Q: What does DFT-r2SCAN give for rhombohedral MoTiC2 (R-3m, no. 166)?
A: The density of states within about 0.2 eV of the Fermi energy is 0.316 states/eV per atom and the average band velocity magnitude at E_F is 5.451 10⁵ m/s.